Computed values

| compound | symmetry | system | method | remark | local orbital moment on the most magnetic species [μ_B] | E(ε) − E(0) [meV per atom] | average in-plane normal stress (+ tensile, − compressive) [GPa] |
|---|---|---|---|---|---|---|---|
| Ni₅Ir | P6̄2m, #189 | biaxial ε_∥ = -0.75%, (0001) plane | r²SCAN | doubtful | 0.090 | 1.699 | -3.697 |